formula, space group, method, wavelength of the reflectance dip [nm], minimum reflectance of the dip [%]
ZrCo₄Pd, F4̄3m, r²SCAN, 470, 53
Sr3MgRh3, Cmcm, r²SCAN, 430, 45